WSb2 in Fdd2; MACE-MPA-0 (machine-learned potential); unit cell volume (48 atoms) 1127 Å³
CaPtAl3 in I4mm, No. 107; PET-OMAD-S (machine-learned potential); unit cell volume 193.2 Å³; number of atoms in the cell 10
ZB GaAs; PBEsol+D3; unit cell volume 181.5 Å³; number of atoms in the cell 8
CsAuTe in Pmma, No. 51; PBE; unit cell volume 257.9 Å³; number of formula units Z 2
Ca4N2ClF in R-3m; r²SCAN; unit cell volume (hexagonal axes) 409.7 Å³; number of atoms in the cell 24
HfGeSiSe6 in P2, No. 3; MACE-MPA-0 (machine-learned potential); unit cell volume (Z = 1) 349.4 Å³
CaCu4In in F-43m, No. 216; BLYP; unit cell volume (Z = 4) 404.6 Å³
Li2MnOSe in P42/mmc; r²SCAN; unit cell volume 130.5 Å³; number of formula units Z 2
Tm2PdPtAs2 in P-4m2, No. 115; PET-OMat-S (machine-learned potential); unit cell volume (Z = 1) 127.5 Å³
InAlAsSb in Pmm2, No. 25; PBEsol; unit cell volume 114.0 Å³; number of atoms in the cell 4
PbBeSSe in P-6m2; rev-vdW-DF2; unit cell volume 196.9 Å³; number of atoms in the cell 8; volume per atom 24.62 Å³
ScZrN2 in P4/mmm, No. 123; PET-OMat-S (machine-learned potential); unit cell volume (Z = 1) 47.21 Å³
α-Sn; GFN1-xTB (tight binding); unit cell volume (8 atoms) 275.5 Å³
KLaC2O6 in Pmn21; SevenNet-0 (machine-learned potential); unit cell volume 286.7 Å³; number of atoms in the cell 20; volume per atom 14.33 Å³
RaAl2Br6 in R3; rVV10; unit cell volume (hexagonal axes) 973.7 Å³; number of atoms in the cell 27; volume per atom 36.06 Å³
Cs8Mn5F24 in P4/mmm, No. 123; r2SCAN+U; unit cell volume 694.5 Å³; number of atoms in the cell 37